* NaO₆OsPr₂ [P2₁/c, No. 14], (010) slab, top layer O, then O: DFT (r2SCAN) (remark: 4f moments left out) μ_loc (topmost Os atoms) 1.20 μ_B
* Nb₂Ni₄O₉ [Pbcn, No. 60], (001) slab, top layer a half-occupied layer of Ni, then O: r²SCAN+U μ_loc (topmost Ni atoms) 1.55 μ_B
* D019 WCo3 [P63/mmc], (10-11) surface, ending in 2 Co over WCo: DFT (r2SCAN) μ_loc (topmost Co atoms) 1.77 μ_B
* CoGd₂Ge₂ [C2/m, No. 12], (100) slab, top layer a half-occupied layer of Gd₂Ge₂, then Ge: DFT (r2SCAN) μ_loc (topmost Gd atoms) 7.06 μ_B, μ_loc (topmost Co atoms) 1.55 μ_B
* HfCoGe [Pnma], (101) surface, ending in Ge over 2 Hf: DFT (r2SCAN) μ_loc (topmost Co atoms) 0.65 μ_B
* CoF₆MgSr [P-31c, No. 163], (10-12) slab, top layer 2 F, then 2 F and MgCo: r²SCAN+U μ_loc (topmost Co atoms) 2.57 μ_B
* Ba₂CoO₄ [Pnma, No. 62], (101) slab, top layer 2 O, then Ba: r²SCAN+U μ_loc (topmost O atoms) 0.41 μ_B, μ_loc (topmost Co atoms) 2.93 μ_B
* Cr2(SO4)3 [R-3], (10-14) surface, ending in O over CrO2: r²SCAN+U μ_loc (topmost Cr atoms) 2.31 μ_B
* B2 IrTi, (111) slab, top layer a half-occupied layer of Ti, then Ir: DFT (r2SCAN) μ_loc (topmost Ir atoms) 0.00 μ_B
* clinopyroxene CaMnO₆Si₂, (11-1) slab, top layer CaO, then Si: r²SCAN+U μ_loc (topmost Mn atoms) 4.12 μ_B
* AuMn [P4/mmm, No. 123], (001) slab, top layer a half-occupied layer of Au, then Mn: DFT (r2SCAN) μ_loc (topmost Mn atoms) 4.31 μ_B
* CoEr₃Si₃ [C2/m, No. 12], (20-1) slab, top layer Er, then Er₂Si: DFT (r2SCAN) (remark: 4f moments left out) μ_loc (topmost Co atoms) 1.09 μ_B